Calculated properties

Formula  Space group  Case  Theory  Remark  Result
Nb3GeC  Cmcm  -  r2SCAN  -  formation energy -0.64 eV/atom
La8CoRh2Pt  P2/m  -  r2SCAN  -  DOS at the Fermi level (SOC included) 0.79 per eV per atom; cohesive energy with SOC 4.75 eV/atom
Sc3CO2  Immm  -  r2SCAN  -  lightness in the CIE L*a*b* color space 46; redness (a*) -15; CIELAB b* -13; chroma C* 19
La2MoO6  I41/acd  Mo 3d core level, reference: molybdenum, in space group 229  r2SCAN  -  binding energy relative to the valence band maximum 230.32 eV; core-level binding energy shift 2.42 eV; initial-state core-level shift 0.68 eV; core-hole screening contribution to the binding energy shift 1.74 eV
hexagonal ZrRuAs(10-10) surface  -  terminated by half a layer of Ru over ZrRuAs  r2SCAN  -  workfunction 4.29 eV
SrCr3Ti4O12  Im-3  -  r2SCAN+U  -  per-atom electron population of the occupied Cr(3d) states 4.4; centre of gravity of the occupied Cr 3d states with respect to the top of the valence band -1.40 eV; per-atom electron population of the occupied Ti(3d) states 1.9; centre of gravity of the occupied Ti 3d states with respect to the top of the valence band -5.28 eV; per-atom electron population of the occupied O(2p) states 5.0; centre of gravity of the occupied O 2p states with respect to the top of the valence band -4.47 eV
MnPt6In  P4/mmm  -  r2SCAN  -  unscreened Drude ħω_p 5.33 eV; minimum unscreened ħω_p over polarizations 5.18 eV; Q_LSP (−ε′/ε″) at 633 nm 0.03; fraction of incident sunlight absorbed by an opaque specimen 36 %; visible transmittance T_vis at a film thickness of 10 nm 16 %; hyperbolic bandwidth 0.00 eV
Gd6BCl12  R-3  -  HSE06  -  calculated band-gap energy 0.39 eV
LiIBr5  P-1  -  r2SCAN+rVV10  -  distance to the convex hull 60 meV atom⁻¹; cohesive energy 1.96 eV/atom; D_calc 3.91 g/cc; formation energy with SOC -0.460 eV/atom
RbYSe2  R-3m  -  r2SCAN+rVV10  -  energy spacing of the two uppermost valence bands 0.00 eV
Li2CuSiO4  C2/c  -  r2SCAN  -  formation energy -2.19 eV/atom
AlxGa1−xAs (x = 0.4375)/AlxGa1−xAs (x = 0.25) heterojunction on GaAs(001)  -  -  HSE06 + spin-orbit coupling  -  conduction band offset ΔEc (positive if lower in Al0.4375Ga0.5625As) -0.185 eV; valence band offset ΔEv (positive if lower in Al0.25Ga0.75As) -0.108 eV; calculated energy gap of Al0.4375Ga0.5625As 1.916 eV; calculated energy gap of Al0.25Ga0.75As 1.623 eV
K2SrMgSb2  Pmc21  -  r2SCAN+rVV10  -  volume 33.3 A^3/atom
ordered Ga0.5Al0.5N  P3m1  Pm_Ga defect  r2SCAN with HSE06 band edges  4f levels left out  (0/1+) donor level above the valence band 0.30 eV; donor ionization energy (0/1+) 3.91 eV
Ni13Pd2Al4Si  P4/m  -  r2SCAN  -  B0 205 GPa
Ir3Zn  Imm2  -  r2SCAN  -  ε″ (interband, 3 eV) 24; ε″ (interband, 5 eV) 7.6
LiGaBr3  P21/m  -  r2SCAN+rVV10  -  shortest Ga–Br bond length 2.39 Å; shortest Ga–Ga bond length 2.39 Å; shortest Li–Br bond length 2.68 Å
Bi6TaO12  R-3  -  r2SCAN  -  lightness in the CIE L*a*b* color space 47; redness (a*) -2; CIELAB b* -3; chroma C* 4
SrZnAsF  P4/nmm  F_As defect  r2SCAN with HSE06 band edges  further charges may be stable  (0/2+) transition level below the conduction band 1.32 eV
Mo3Rh5  Amm2  -  r2SCAN  -  real part of the relative permittivity at 633 nm 0.20; dielectric loss factor ε″ at 633 nm wavelength 45
Ti3P2SI  P3m1  -  r2SCAN+D4  -  exfoliation energy normalised by in-plane area 27.6 meV/Å²; exfoliation energy per unit area without the van der Waals term 14.6 meV/Å²
TiVNi2Ge4  I4/mmm  -  PBEsol  -  volume 13.4 A^3/atom
BaCuScTeSe2  Cmcm  hole transport  r2SCAN + spin-orbit coupling  The undoped crystal's own electrons and holes change the coefficient by 10 μV/K or more up to 10¹⁸ per cm³ at 600 K and up to 10¹⁹ at 900 K, and the second set's often at heavier doping and lower temperature too. Those values hang on the gap, and on giving electrons and holes the same relaxation time. r2SCAN usually makes a gap too narrow. HSE06 gives these bands a gap of 0.93 eV  thermopower S with 1e+18 carriers/cm³ at 900 K 118 μV/K; thermopower S with 1e+19 carriers/cm³ at 900 K 304 μV/K; thermopower S with 1e+20 carriers/cm³ at 900 K 203 μV/K; thermopower S with 1e+21 carriers/cm³ at 900 K 75 μV/K
SrCuS2O6  P-1  -  r2SCAN  -  D_calc 3.83 g/cc; decomposition energy (negative if stable) 24 meV atom⁻¹; cohesive energy 4.69 eV/atom